First-principles data

Task: estimate the DFT (r2SCAN) result for AsCo4Ge3La2 (Amm2) (lattice parameters set to La2Co4Sb3As values).
Answer: net magnetization 0.43 μB/atom

Task: estimate the r2SCAN+rVV10 result for LiPSe4Tl2 (I-4).
Answer: hole effective mass mh* in the (001) plane 0.58 m₀ and m*h,∥c 0.73 m₀

Task: estimate the hybrid DFT (HSE06) result for GaVO4 (I-4).
Answer: calculated band gap Eg 5.27 eV

Q: What does DFT (r2SCAN) give for Cd2GeSiAs4 (I-4)?
A: The D_calc is 5.276 g cm⁻³, the average nearest-neighbor distance is 2.446 Å, the length of lattice vector a is 5.950 Å, the length of lattice vector c is 11.12 Å and the mean As–neighbor distance (4 nearest neighbors) is 2.527 Å.

Task: estimate the sX-LDA result for Mg2STe (P3m1) (ε_[0001] = -3%, uniaxial).
Answer: calculated lowest direct band-gap energy E_dir 2.137 eV, energy relative to the unstrained structure 4.177 meV atom⁻¹ and σ_uniaxial (tensile > 0) -1.673 GPa

Task: estimate the HSE06, on the structure from r2SCAN+rVV10, of the electrons alone, at long wavelengths result for downeyite (O2Se).
Answer: HSE06 birefringence 0.213 and refractive index n (HSE06) 1.930
In the lab, O2Se (P42/mbc) shows a size of the birefringence of 0.03 (at 589 nm) and a refractive index of 1.76 (at 589 nm).

Task: estimate the DFT (r2SCAN) result for Mn7Ta2Zr4 (R-3m).
Answer: D_calc 8.44 g cm⁻³, energy relative to competing phases 36 meV atom⁻¹, cohesion energy 4.82 eV atom⁻¹ and total DOS at the Fermi energy 0.64 per eV per atom

Q: What does DFT-PBEsol give for AuTa (P4/mmm)?
A: The N(E) within ~0.2 eV of EF is 0.689 states/eV per atom and the mean Fermi velocity ⟨vF⟩ is 6.165 10⁵ m/s.

Task: estimate the GLLB-SC result for AsBrSr2 (R-3m).
Answer: electron effective mass m* 0.50 m₀

Task: estimate the DFT (r2SCAN) result for Cs2Ca2Be3F12 (P213).
Answer: E_above_hull 0.0 meV atom⁻¹, cohesion energy 5.13 eV atom⁻¹ and D_calc 3.31 g cm⁻³

Q: What does r2SCAN+rVV10 give for AlGaN2 (010) [wurtzite (10-10)] on top of GeS (100)?
A: The interfacial work of separation is 1.22 J/m2, the minimum interfacial distance is 1.96 Å and the interfacial dipole shift is 0.08 eV.

Task: estimate the rVV10 result for CrGeO3 (Pmma) (ferromagnetic order).
Answer: N(E) within ~0.2 eV of EF 0.322 states/eV per atom and maximum local spin moment 3.416 μB